PET-MAD-S 1.6 (machine-learned potential) run on BiNaSe8W2 (space group C2/m) finished: unit-cell volume = 1253 Å³, number of atoms in the cell = 48
PET-OMAD-S (machine-learned potential) run on B3GaP4 (space group Cm) finished: unit cell volume = 215.3 Å³, number of atoms in the cell = 16, volume per atom = 13.46 Å³
TM run on AsPdY (space group P63mc) finished: cell volume V (Z = 2) = 116.7 Å³, volume per atom = 19.44 Å³
r²SCAN run on La3NbO18Si6 (space group P1) finished: unit cell volume (Z = 1) = 388.9 Å³, volume per atom = 13.89 Å³
PET-MAD-S 1.6+D3(BJ) (machine-learned potential) run on 3C-SiC (space group F-43m) finished: unit cell volume = 81.89 Å³, number of atoms in the cell = 8
r²SCAN+rVV10 run on Au2CoMo2Te5 (space group P21/m) finished: conventional cell volume (80 atoms) = 1840 Å³
r²SCAN run on C2WZr2 (space group R3m) finished: unit cell volume (hexagonal axes) = 209.3 Å³, number of atoms in the cell = 15, volume per atom = 13.95 Å³
PET-MAD-S 1.6 (machine-learned potential) run on Au3K2RbSb2 (space group R3m) finished: volume of the unit cell (hexagonal axes, Z = 3) = 760.3 Å³
MACE-MPA-0 (machine-learned potential) run on Ga2ScZr3 (space group P-4m2) finished: cell volume (6 atoms) = 124.8 Å³
MACE-MPA-0 (machine-learned potential) run on zinc-blende gallium arsenide finished: unit cell volume (Z = 4) = 189.0 Å³
r²SCAN run on CoCsH3K (space group P-1) finished: conventional cell volume = 824.0 Å³, number of formula units Z = 6
GGA-PBE run on CdCrO4 (space group I41/amd) finished: volume of the unit cell = 323.8 Å³, number of atoms in the cell = 24